CuBe2BS4 [No. 82] by HSE06 -> cell volume 228.5 Å³, number of formula units Z 2
Pb2MnO4 [No. 42] by r²SCAN+rVV10 -> cell volume (28 atoms) 369.6 Å³, volume per atom 13.20 Å³
CdIn4Sn [No. 65] by r²SCAN -> cell volume 310.7 Å³, number of atoms in the cell 12
Tl2WO4 [No. 12] by r²SCAN+rVV10 -> cell volume (28 atoms) 530.0 Å³
Nb4CoPt3Ge4 [No. 6] by PBEsol -> cell volume 182.7 Å³, number of atoms in the cell 12
Sc2RuFe [No. 123] by r²SCAN (remark: doubtful) -> cell volume 66.83 Å³, number of atoms in the cell 4, volume per atom 16.71 Å³
CdSiO3 [No. 14] by HSEsol -> cell volume 747.0 Å³, number of formula units Z 12
CaBi2 [No. 63] by PBEsol -> cell volume (12 atoms) 358.0 Å³
K2MnIrO6 [Fm-3m] by PBE -> cell volume (Z = 4) 466.0 Å³
cubic BaZrO3 by HISS -> cell volume 73.08 Å³, number of formula units Z 1
KBa3Bi2In2O12 [No. 166] by r²SCAN -> cell volume (hexagonal axes) 907.8 Å³, number of formula units Z 3
Zn3In2O6 [P3m1] by PBEsol+D4 -> cell volume 138.1 Å³, number of formula units Z 1